First-principles data

compound	symmetry	functional	result
orthorhombic Na2CuO2	Immm, #71	r²SCAN	density 3.64 g/cc; energy relative to competing phases 25 meV atom⁻¹; cohesion energy 3.57 eV/atom
amorphous Si9As35Te43.7S12.3	-	a learned potential	density 4.585 g/cc; number of atoms per unit volume 31.223 atoms/nm³; average coordination number 2.608